Simulation summary

- GaAlPSb (#25): DFT-PBEsol formation energy -0.23 eV per atom